First-principles data

Compound, Space group, Functional, Density-of-states mass of conduction electrons [m0], N_c at 300 K [per cm³], Energy distance from the lowest conduction band to the next [eV], Effective hole mass [m0], Hole density-of-states effective mass [m0], Valence band effective density of states N_v at 300 K [per cm³]
triclinic C15H14O2, P-1, r2SCAN+rVV10, 4.4, 2.3e+20, 0.20, 7.1, 8.0, 5.6e+20